At the r²SCAN+U level, Mn₃BaO₆ (No. 12) shows an elastic constant (C46) of -2.3 GPa.

At the DFT-r2SCAN level, Fe2MnGa (F-43m) shows an elastic constant (C11) of 183 GPa, an elastic constant (C12) of 139 GPa and an elastic constant (C44) of 118 GPa.

At the r²SCAN+rVV10 level, La6Te3SeS2 (C2/m) shows an elastic constant (C11) of 112 GPa, an elastic constant (C12) of 40.5 GPa, an elastic constant (C13) of 54.3 GPa, an elastic constant (C22) of 113 GPa, an elastic constant (C23) of 54.4 GPa and an elastic constant (C33) of 101 GPa.

At the DFT-r2SCAN level, CaBi2TiO6 (R3) shows an elastic constant (C11) of 166 GPa, an elastic constant (C12) of 125 GPa, an elastic constant (C13) of 36.9 GPa, an elastic constant (C33) of 93.8 GPa, an elastic constant (C44) of 30.7 GPa and an elastic constant (C14) of 6.2 GPa.

According to DFT-r2SCAN, Rh₂Y₂Ge (No. 15) has an elastic constant (C44) of 30.0 GPa, an elastic constant (C55) of 41.7 GPa, an elastic constant (C66) of 50.0 GPa, an elastic constant (C15) of -18.8 GPa, an elastic constant (C25) of 13.5 GPa and an elastic constant (C35) of -4.4 GPa.

According to r²SCAN+rVV10, AuBi₂Se₂ (No. 11) has an elastic constant (C44) of 10.9 GPa, an elastic constant (C55) of 10.2 GPa, an elastic constant (C66) of 8.8 GPa, an elastic constant (C15) of 3.5 GPa, an elastic constant (C25) of 3.1 GPa and an elastic constant (C35) of 2.6 GPa.

At the DFT-r2SCAN level, K₄H₅PO₁₆S₃ (No. 1) shows an elastic constant (C11) of 41.3 GPa, an elastic constant (C12) of 12.1 GPa, an elastic constant (C13) of 14.7 GPa, an elastic constant (C22) of 44.8 GPa, an elastic constant (C23) of 24.9 GPa and an elastic constant (C33) of 61.5 GPa.

According to r²SCAN+rVV10 and r²SCAN, La₂CaSe₄ (No. 122) has an elastic constant (C11) of 124 GPa, an elastic constant (C12) of 28.7 GPa, an elastic constant (C13) of 34.6 GPa, an elastic constant (C33) of 114 GPa, an elastic constant (C44) of 27.9 GPa and an elastic constant (C66) of 27.9 GPa.

According to DFT-r2SCAN, Rh₅Dy₈C₁₂ (No. 12) has an elastic constant (C11) of 256 GPa, an elastic constant (C12) of 61.2 GPa, an elastic constant (C13) of 111 GPa, an elastic constant (C22) of 189 GPa, an elastic constant (C23) of 66.4 GPa and an elastic constant (C33) of 209 GPa.

According to r²SCAN+rVV10, C₁₃H₈Br₃CuN₂O (No. 7) has an elastic constant (C11) of 22.6 GPa, an elastic constant (C12) of 13.8 GPa, an elastic constant (C13) of 12.3 GPa, an elastic constant (C22) of 25.4 GPa, an elastic constant (C23) of 11.2 GPa and an elastic constant (C33) of 26.0 GPa.

At the r²SCAN+rVV10 level, AlAgTe₂ (No. 31) shows an elastic constant (C44) of 21.7 GPa, an elastic constant (C55) of 19.9 GPa and an elastic constant (C66) of 9.3 GPa.

At the DFT-r2SCAN level, AlAuNiTi (No. 216) shows an elastic constant (C11) of 176 GPa, an elastic constant (C12) of 160 GPa and an elastic constant (C44) of 61.2 GPa.

According to DFT-r2SCAN, HoSeO₃Cl (No. 62) has an elastic constant (C11) of 39.0 GPa, an elastic constant (C12) of 12.8 GPa, an elastic constant (C13) of 39.9 GPa, an elastic constant (C22) of 176 GPa, an elastic constant (C23) of 27.9 GPa and an elastic constant (C33) of 121 GPa.

At the DFT-r2SCAN level, PON (No. 24) shows an elastic constant (C11) of 135 GPa, an elastic constant (C12) of -33.2 GPa, an elastic constant (C13) of 52.5 GPa, an elastic constant (C22) of 146 GPa, an elastic constant (C23) of 39.6 GPa and an elastic constant (C33) of 162 GPa.

According to r²SCAN+rVV10, C₉H₁₃NO₂S (No. 4) has an elastic constant (C46) of 0.6 GPa.

At the r²SCAN+rVV10 level, Fe₂KRbS₄ (No. 5) shows an elastic constant (C46) of -2.7 GPa.

According to DFT-r2SCAN, CsUVO6 (P21/c) has an elastic constant (C44) of 40.0 GPa, an elastic constant (C55) of 16.5 GPa, an elastic constant (C66) of 15.7 GPa, an elastic constant (C15) of -3.1 GPa, an elastic constant (C25) of -10.7 GPa and an elastic constant (C35) of -19.2 GPa.

According to DFT-r2SCAN, ErAgSi (P-62m) has an elastic constant (C11) of 171 GPa, an elastic constant (C12) of 53.2 GPa, an elastic constant (C13) of 68.3 GPa, an elastic constant (C33) of 176 GPa and an elastic constant (C44) of 74.5 GPa.

At the DFT-r2SCAN level, MoAs2 (C2/m) shows an elastic constant (C44) of 103 GPa, an elastic constant (C55) of 93.4 GPa, an elastic constant (C66) of 90.9 GPa, an elastic constant (C15) of -7.4 GPa, an elastic constant (C25) of -2.3 GPa and an elastic constant (C35) of 10.7 GPa.

At the DFT-r2SCAN level, Pd₄BaSi₄ (No. 87) shows an elastic constant (C16) of 14.9 GPa.

At the DFT-r2SCAN level, InNi₂As (No. 57) shows an elastic constant (C44) of 79.1 GPa, an elastic constant (C55) of 66.6 GPa and an elastic constant (C66) of 32.3 GPa.

According to r²SCAN+rVV10, K2NaH2IO6·4H2O (P-1) has an elastic constant (C24) of 2.1 GPa, an elastic constant (C25) of 1.8 GPa, an elastic constant (C26) of -5.4 GPa, an elastic constant (C34) of 5.9 GPa, an elastic constant (C35) of 2.8 GPa and an elastic constant (C36) of -2.9 GPa.

According to DFT-r2SCAN, Al₁₅Mg₂La₂ (No. 166) has an elastic constant (C11) of 132 GPa, an elastic constant (C12) of 51.5 GPa, an elastic constant (C13) of 46.8 GPa, an elastic constant (C33) of 129 GPa, an elastic constant (C44) of 27.4 GPa and an elastic constant (C14) of -2.1 GPa.

According to DFT-r2SCAN, LaNiZn (C2/m) has an elastic constant (C44) of 31.8 GPa, an elastic constant (C55) of 26.2 GPa, an elastic constant (C66) of 19.1 GPa, an elastic constant (C15) of -12.6 GPa, an elastic constant (C25) of 0.4 GPa and an elastic constant (C35) of 0.7 GPa.